Q: What does r2SCAN+rVV10 with HSE06 band edges give for Sb₂Te₃ (0001) on a LaP (100) substrate?
A: The VBM of the film relative to the substrate is -0.289 eV and the CBM of the film relative to the substrate is -0.152 eV.

Q: What does r2SCAN give for ordered SrMg₂.₅Zn₂.₅ [Pmmm, orthorhombic]?
A: The modulus of rigidity (G) is 31.2 GPa, the Young's modulus is 75.0 GPa, the Poisson coefficient is 0.20, the crystallographic density D_x is 3.89 g/cm^3, the K is 41.7 GPa and the universal anisotropy index A^U is 0.17.

Q: What does r2SCAN + SOC give for CdSnSbP [Cc] (remark: The undoped crystal's own electrons and holes change the coefficient by 10 μV/K or more up to 10¹⁸ per cm³ at 600 K and up to 10¹⁹ at 900 K, and the second set's often at heavier doping and lower temperature too. Those values, of which some even have their sign reversed, hang on the gap, and on giving electrons and holes the same relaxation time. r2SCAN usually makes a gap too narrow. HSE06 gives these bands a gap of 0.56 eV)?
A: The thermoelectric power of the undoped crystal along its lowest-resistivity direction at 300 K is -218 uV/K, the thermoelectric power of the undoped crystal along its lowest-resistivity direction at 600 K is -139 uV/K, the thermoelectric power of the undoped crystal along its lowest-resistivity direction at 900 K is -99 uV/K, the Seebeck coefficient α without doping (second most conductive axis, T = 300 K) is -349 uV/K, the Seebeck coefficient α without doping (second most conductive axis, T = 600 K) is -179 uV/K and the Seebeck coefficient α without doping (second most conductive axis, T = 900 K) is -132 uV/K.

Task: estimate the r2SCAN+rVV10 result for C14H11ErN2O11 [P-1].
Answer: m_h* (16° from b*) 28 mₑ and effective hole mass along a direction tilted 13° from the normal to the b–c plane 39 mₑ